DFT results

Task: estimate the r2SCAN result for YNi4Cd (space group F-43m).
Answer: Curie temperature 47 K, mean-field ordering temperature 64 K, Weiss temperature 64 K and magnon band width 318 meV

Q: What does r2SCAN+rVV10 give for amorphous Ge27Te38S35 (remark: a learned potential made the glass)?
A: The mass per unit volume is 4.244 g/cm^3, the Young's modulus (Y) is 19.054 GPa, the CN_avg is 2.567, the average bond distance is 2.443 angstrom and the ΔE_form is -0.118 eV per atom.

Q: What does r2SCAN give for NpAmP2O8 (space group #2)?
A: The net spin moment is 0.83 μB per atom.

Q: What does r2SCAN give for RbSbAs2O8 (space group #147)?
A: The theoretical direct band gap with SOC is 3.45 eV.